Calculated properties

r2SCAN predicts that Ca₂FeGe₂ [C2/m, no. 12] has a shortest Fe–Ge distance of 2.48 Å and a shortest Ca–Ge distance of 2.98 Å. r2SCAN gives InMg₂O₆Pa [R3, no. 146] an electron DOS effective mass of 24 m₀, a NC (300 K) of 2.9e+21 per cm³, a gap to the next-higher conduction band of 0.33 eV, a hole effective mass of 1.9 m₀, a hole DOS effective mass of 4.8 m₀ and a NV (300 K) of 2.6e+20 per cm³. r2SCAN-L gives AgCa₂Mg₃ [P6₃/mmc, no. 194] an electronic density of states near the Fermi level (within about 0.4 eV) of 0.622 states/eV per atom. r2SCAN gives As₃Ca₂HfRh₄ [P4̄m2, no. 115] an elastic tensor component C11 of 183 GPa, an elastic tensor component C12 of 101 GPa, an elastic tensor component C13 of 102 GPa, an elastic tensor component C33 of 219 GPa, an elastic tensor component C44 of 44.0 GPa and an elastic tensor component C66 of 77.4 GPa. r2SCAN+rVV10 gives CuFHO [P2₁/c, no. 14] (temperature: 300 K) an upper cut-off frequency enclosing 50% of the integrated spectral thermal conductivity κ(ω) for 100 nm grains of 70 cm-1 and an upper cut-off frequency enclosing 90% of the integrated spectral thermal conductivity κ(ω) for 100 nm grains of 158 cm-1. r2SCAN gives GePd₇ [Fm3̄m, no. 225] a Poisson's ratio (Voigt–Reuss–Hill average) of 0.398, a polycrystalline longitudinal sound velocity of 4.565 km/s, a vt (polycrystal) of 1.881 km/s and an elastic-constant Debye temperature TD of 257.6 K. r2SCAN gives CaPd₂Sr [P4/mmm, no. 123] an electronic density of states at the Fermi level N(EF) of 0.34 per eV per atom. r2SCAN predicts that Cu3P8S6Cl3 [Pnma] has an electron effective mass along [010] of 2.9 m₀, an effective electron mass in the a direction of 4.4 m₀ and an effective mass of electrons along the crystallographic c axis of 11 m₀. r2SCAN gives NiO₆Pt₂(101̄0) surface [P3̄1m, no. 162] (terminated by a half layer of NiO₂, with PtO₂ beneath) a local magnetic moment of the topmost Ni atoms of 1.04 Bohr magnetons. r2SCAN gives AsPd₂SbSr₂ [C2/m, no. 12] a ρ_calc of 6.330 g/cm³, an average nearest-neighbor distance ⟨dNN⟩ of 2.770 Å, an a of 19.81 Å, a b-axis length of 4.404 Å, a c-axis length of 7.617 Å and a β angle of the conventional unit cell of 112.5 deg. HSE06 gives Sc vacancy in cubic Sc2O3 [Ia-3] (remark: the host may rearrange around v_Sc(+2); the host may rearrange around v_Sc(+1); a lower state of v_Sc(+2) may be missing) an E(2+/+) - E_VBM of 0.69 eV and an E_CBM - E(2+/+) of 5.01 eV. r2SCAN+SOC gives Ag_Sn⁰ in Ag₂CuSe₄Sn [I4̄2m, no. 121] (32 atoms per supercell) an electronic density of states near the Fermi level (within about 0.4 eV) of 0.564 states/eV per atom. r2SCAN predicts that HfZn3Ga3 [R-3m] (-1% biaxial strain in the (0001) plane) has an atomic volume of 17.4 Å^3/atom. r2SCAN predicts that Ag₇Ir [Fm3̄m, no. 225] has a lowest q = 0 optical phonon frequency ν_opt (minus sign if imaginary) of 75.79 cm-1. r2SCAN gives AuMg₂Sr₂ [C2/c, no. 15] a ΔHf of -0.34 eV/atom. r2SCAN predicts that CaN₂W [P6₃/mmc, no. 194] (temperature: 300) has a c-axis lattice thermal conductivity at 300 K from the Boltzmann transport equation with r2SCAN of 24.54 W m⁻¹ K⁻¹.